Calculated properties

Calculations on BiInO3 (Pnma) with DD-r2SCANH with spin-orbit coupling yield an energy by which the lowest direct gap exceeds the band gap with the DD-r2SCANH functional of 0.12 eV. With DD-r2SCANH with spin-orbit coupling, we obtain for Lu8O15Sr3 (Cm) an energy by which the lowest direct gap exceeds the band gap with the DD-r2SCANH functional of 0.09 eV. Calculations on ClFK2 (R-3m) with DD-r2SCANH yield an energy by which the lowest direct gap exceeds the band gap with the DD-r2SCANH functional of 0.00 eV.